We ran r2SCAN on the (010) surface of triclinic Mo3S4 in P-1 (outermost layer S, subsurface S, S, 2 Mo and 2 Mo) and found that its electron work function is 5.41 eV.
When the (01-12) surface of rhombohedral TbFe6Ge4 in R-3m is calculated with r2SCAN, the electron work function is 4.66 eV.
We ran r2SCAN+rVV10 on the (100) surface of cubic BaTaO3 in Pm-3m and found that its electron work function is 2.03 eV.
When the (0001) surface of Hf2Co12P7 in P-6 (ending in HfCo6P4 over HfCo6P3) is calculated with r2SCAN, the electron work function is 4.71 eV.